Calculated properties

[the Bethe-Salpeter equation for an X-ray absorption spectrum (on r2SCAN's bands)] Y4Zr3O12 in P-1, element: O, site: O3 (remark: at one of O's 6 sites): BSE-calculated cross-section σ at the first peak of the oxygen K-edge NEXAFS spectrum = 1.80 Mb